r²SCAN+U+rVV10 fit to orders, mean field run on orthorhombic NaFeCl4 (sodium tetrachloroferrate) (#19) finished: mean-field Néel temperature T_N from energy mapping = 17 K
r²SCAN+rVV10 fit to orders, mean field run on Tl3MnBr5 (C2/c), transition: Néel finished: mean-field Néel temperature T_N from energy mapping = 35 K
r²SCAN+U fit to orders run on orthorhombic CsFeO2 (#19), transition: Néel finished: mean-field Néel temperature T_N from energy mapping = 1386 K, Weiss temperature θ from a fit to spin-configuration energies = -1490 K, spin-wave bandwidth (total-energy mapping method) = 142 meV, magnon velocity from energy mapping = 46.8 km/s
r²SCAN+U fit to orders, mean field run on tetragonal CrVWO6 (#102), transition: Néel finished: mean-field Néel temperature T_N from energy mapping = 140 K
r²SCAN+U fit to orders run on monoclinic V2O3 (vanadium sesquioxide) (#15), transition: Néel finished: mean-field Néel temperature T_N from energy mapping = 355 K, Weiss temperature θ from a fit to spin-configuration energies = -135 K, spin-wave bandwidth (total-energy mapping method) = 116 meV, magnon velocity from energy mapping = 22.1 km/s [measured: V2O3 (R-3c): Curie-Weiss temperature -600 K (powder, metallic state, below 400 K)]
r²SCAN+U fit to orders, mean field run on FeCrI2F2 (I4122), transition: Néel finished: mean-field Néel temperature T_N from energy mapping = 67 K
r²SCAN+U fit to orders, mean field run on monoclinic Rb2FeO3 (#15), transition: Néel finished: mean-field Néel temperature T_N from energy mapping = 252 K